{"compound": "B1 yttrium nitride", "system": "n-type carriers", "method": "PBEsol on HSE06 bands", "remark": "The power factor isn't converged with the carriers' mesh of wavevectors", "charge-carrier drift mobility μ at a temperature of 300 K [cm2/V·s]": 610, "300 K thermoelectric weighted mobility (μW) [cm2/V·s]": 330, "diffusion constant at 300 K [cm²/s]": 16, "momentum scattering time (300 K) [fs]": 86, "acoustic phonon contribution to resistivity (to the nearest 5%)": 5, "conductivity mass (300 K) [m0]": 0.25}